Computed values

With PET-OMat-S (machine-learned potential), we obtain for rhombohedral Cd3SnHgSe5 (cadmium tin mercury selenide) [R3m] a conventional cell volume (hexagonal axes) of 741.7 Å³, a number of atoms in the cell of 30 and a volume per atom of 24.72 Å³.

With optB88-vdW, we obtain for orthorhombic GeZnSnO4 [Imma] a unit cell volume of 376.0 Å³ and a number of formula units Z of 4.

Calculations on Ga5AlPNAs4 [Cm] with DFT (r2SCAN) yield a cell volume (Z = 2) of 483.4 Å³.

Calculations on tetragonal GaLiSiS4 [I-4] with HSEsol yield a volume of the unit cell of 290.4 Å³ and a number of atoms in the cell of 14.

With r2SCAN+U, we obtain for Fe4GeO8 [P-6m2] a unit-cell volume (26 atoms) of 496.3 Å³.

Calculations on H3PS4 [Cm] with r2SCAN+D3(BJ) yield a volume of the conventional unit cell of 318.0 Å³, a number of atoms in the cell of 16 and a volume per atom of 19.87 Å³.

Calculations on Sc3N2Se [P63/mmc] with DFT (r2SCAN) yield a unit cell volume of 167.3 Å³, a number of atoms in the cell of 12 and a volume per atom of 13.94 Å³.

With DFT (PBEsol), we obtain for tetragonal ThPd4Al8 intermetallic [I4/mmm] a volume of the unit cell (26 atoms) of 421.8 Å³ and a volume per atom of 16.22 Å³.

Calculations on rhombohedral AlGa3P2As2 [R3m] with DFT (PBE) yield a unit cell volume (hexagonal axes, 24 atoms) of 533.8 Å³ and a volume per atom of 22.24 Å³.

Calculations on TlF [P4/nmm] with DFT-LDA yield a unit-cell volume (Z = 2) of 75.14 Å³.

With DFT (PBE), we obtain for rhombohedral ZrHfO4 (zirconium hafnium oxide) [R-3m] a conventional cell volume (hexagonal axes) of 198.4 Å³ and a number of atoms in the cell of 18.

With DFT (PBEsol), we obtain for AuIn2 [I4/mcm] a unit cell volume of 260.2 Å³ and a number of atoms in the cell of 12.

Calculations on Ca2TiO4 [I4/mmm] with DFT (r2SCAN) (remark: doubtful: two programs disagree under PBEsol) yield a conventional cell volume of 174.3 Å³ and a number of formula units Z of 2.

Calculations on HfTaGeO6 [Imm2] with SevenNet-0 (machine-learned potential) yield a volume of the conventional unit cell of 195.8 Å³ and a number of formula units Z of 2.

With DFT (r2SCAN), we obtain for orthorhombic Cd8SSeTe6 [Pmm2] a cell volume V (16 atoms) of 528.8 Å³ and a volume per atom of 33.05 Å³.

Calculations on monoclinic MnFeNi4 intermetallic [C2/m] with DFT (r2SCAN) yield a volume of the unit cell of 135.4 Å³ and a number of formula units Z of 2.